RbNaCa2P2 in P4mm
functional: MS1
volume of the conventional unit cell (6 atoms): 189.1 Å³
volume per atom: 31.52 Å³

KNaB2S4 in #2
functional: r2SCAN+rVV10
volume of the conventional unit cell: 320.0 Å³
number of formula units Z: 2